According to r2SCAN meta-GGA, tetragonal La2ZnBi4 (112) (P-4m2, No. 115) (remark: on (112), next to Bi, La and Zn) has a kinetic barrier to dissociation of surface-bound H2 with the r2SCAN meta-GGA of 0.76 eV, a ΔE‡_diss from H2(g) (r²SCAN) of 0.606 eV, an E_ads(dissociated H2, adjacent fragments, r2SCAN) of 0.31 eV and a r2SCAN transition-state energy for H2 dissociation of 0.61 eV.
At the HSE06+D3 level, a sheet of NaTaOCl4 (C2/m) (2 layers) (remark: doubtful: the cells may differ in a second way, such as a distortion that only some of them made, so their differences needn't come from the stated change) shows a cleaving energy of 0.06 J/m^2.
According to GGA-PBEsol, cubic Fe7Pd (Im-3m, No. 229) has a wavenumber of the lowest-lying optical phonon at the Brillouin zone centre (negative if imaginary) of 124.4 cm⁻¹.
According to HSE06 hybrid DFT, rhombohedral Ti2CuAl3 (R-3m, No. 166) has an average DOS within approximately ±0.2 eV of the Fermi level of 0.230 states/eV per atom, a spin polarisation of the electronic states near the Fermi level of -59.96 %, an arithmetic mean of the Voigt and Reuss shear moduli of 88.11 GPa, a Young's modulus (Voigt–Reuss–Hill average) of 213.8 GPa, a single-crystal elastic constant C11 of 244.8 GPa and a single-crystal elastic constant C12 of 60.81 GPa.